First-principles data

crystal & space group & method & remark & result \\
\hline
Ti3C2Ge MAX phase & - & PET-OMAD-S (machine-learned potential) & - & cell volume V (12 atoms) 144.0 Å³ \\
SnSi5 & P3m1 & DFT (PBEsol) & - & conventional cell volume (6 atoms) 133.3 Å³ \\
Rb2MgCl2Br2 & I4/mmm, no. 139 & DFT (PBEsol) & - & unit cell volume (14 atoms) 420.8 Å³; volume per atom 30.06 Å³ \\
Ti4CoAu & P4/mmm & r2SCAN meta-GGA & - & unit cell volume (6 atoms) 94.08 Å³ \\
Ca15Sn16RuO48 & R3 & B3LYP & - & unit cell volume (hexagonal axes) 3295 Å³; number of formula units Z 3 \\
W10C9 & R-3m, no. 166 & r2SCAN meta-GGA & - & cell volume V (hexagonal axes, 57 atoms) 611.0 Å³ \\
Mg4Sn3GeAs8 & P1, no. 1 & r2SCAN meta-GGA & - & conventional cell volume 430.3 Å³; number of atoms in the cell 16 \\
MgHg2SSe2 & P1, no. 1 & HSE06 hybrid DFT & - & volume of the unit cell (Z = 1) 162.9 Å³ \\
Nb5Mo & Cmmm, no. 65 & TM & - & unit cell volume 208.5 Å³; number of atoms in the cell 12 \\
PtVO4 & P21/m & r2SCAN+U & - & unit cell volume 133.0 Å³; number of formula units Z 2 \\
B5N4P & I-4m2 & r2SCAN meta-GGA & - & conventional cell volume 138.2 Å³; number of atoms in the cell 20 \\
CuBe2BS4 & I-4 & HSE06 hybrid DFT & - & unit-cell volume 228.5 Å³; number of atoms in the cell 16 \\
delafossite SmCuO2 & - & N12 & - & unit-cell volume (hexagonal axes) 196.4 Å³; number of atoms in the cell 12 \\
CsBr2 & C2/m, no. 12 & r2SCAN meta-GGA & - & conventional cell volume 563.7 Å³; number of atoms in the cell 12 \\
TiSeS & P-3m1 & GFN1-xTB (tight binding) & doubtful: it relaxed to a cell whose proportions differ from the given one's by over 8% & unit cell volume (Z = 2) 109.3 Å³ \\
Hg4Se2STe & Pm, no. 6 & DFT-LDA & - & volume of the conventional unit cell (8 atoms) 229.0 Å³; volume per atom 28.63 Å³ \\